Computed values

La2SiO5 (P21/c); r2SCAN shifted to the HSE06 gap; lowest photon energy with direct absorption coefficient α_dir ≥ 1 μm⁻¹ 6.27 eV; theoretical blueshift of the absorption onset from the bandgap 0.18 eV; lowest photon energy with direct absorption coefficient α_dir ≥ 10 μm⁻¹ 6.71 eV; direct-transition absorption coefficient α(589 nm) 0.00 per μm; ideal solar cell efficiency η (thickness L = 0.5 μm, direct absorption) 0.0 %
RbNpVCl6 (P-31c); r2SCAN+U+rVV10 shifted to the HSE06 gap; lowest photon energy with direct absorption coefficient α_dir ≥ 1 μm⁻¹ 4.42 eV; theoretical blueshift of the absorption onset from the bandgap 0.65 eV; lowest photon energy with direct absorption coefficient α_dir ≥ 10 μm⁻¹ 5.06 eV; direct-transition absorption coefficient α(589 nm) 0.00 per μm; ideal solar cell efficiency η (thickness L = 0.5 μm, direct absorption) 0.0 %
Rb3Ce(AsO4)2 (P-3m1); r2SCAN+U shifted to the HSE06 gap; lowest photon energy with direct absorption coefficient α_dir ≥ 1 μm⁻¹ 5.31 eV; theoretical blueshift of the absorption onset from the bandgap 1.52 eV; lowest photon energy with direct absorption coefficient α_dir ≥ 10 μm⁻¹ 7.40 eV; direct-transition absorption coefficient α(589 nm) 0.00 per μm; ideal solar cell efficiency η (thickness L = 0.5 μm, direct absorption) 0.0 %
Sc(TeO3)F (Pnna); r2SCAN shifted to the HSE06 gap; lowest photon energy with direct absorption coefficient α_dir ≥ 1 μm⁻¹ 5.07 eV; theoretical blueshift of the absorption onset from the bandgap 0.47 eV; lowest photon energy with direct absorption coefficient α_dir ≥ 10 μm⁻¹ 5.50 eV; direct-transition absorption coefficient α(589 nm) 0.00 per μm; ideal solar cell efficiency η (thickness L = 0.5 μm, direct absorption) 0.0 %